compound  space group  case  functional  remark  result
trigonal Nb₃Mn₅Co₃Zn  P3m1  -0.75% uniaxial deformation along [0001]  OFR2  -  net magnetic moment μ 0.16 Bohr magnetons per atom
rhombohedral Rb₃Y₃NpO₈  R3̄m  -  HSE06  -  computed Eg 3.24 eV
inverse weberite MnGaF₅·2H₂O  -  -  r2SCAN+U  -  ΔE_hull 0.0 meV/atom; density 3.18 g/cm³
orthorhombic CuNbS₃  Pnma  Nb_Cu center  r2SCAN with HSE06 band edges  further charges may be stable  number of unpaired electrons per defect of charge +3 1; number of unpaired electrons per defect of charge +1 1; number of unpaired electrons per defect of charge 0 0.00
orthorhombic LiAgHgCl₄  Imma  -  r²SCAN  -  hole eff. mass (c direction) 2.5 m0; mh* along a 3.1 m0; mh* (∥ b) 3.4 m0
triclinic Ag₂TaXeF₁₁  P1  -  r2SCAN+rVV10  -  net magnetic moment μ 0.00 Bohr magnetons per atom
hexagonal NiCu  P6̄m2  -  r²SCAN  -  ab-plane ρ × λ 5.692 10⁻¹⁶ Ω m²; ρλ along the c-axis 10.28 10⁻¹⁶ Ω m²
amorphous Hf₂₄.₉Al₁₀.₂O₆₅  -  -  r2SCAN+rVV10  a learned potential made the glass; this method failed its lab check; its conductivities tend to be low  κAF(300 K) 0.856 W/m-K; thermal diffusivity α at 300 K 0.336 mm²/s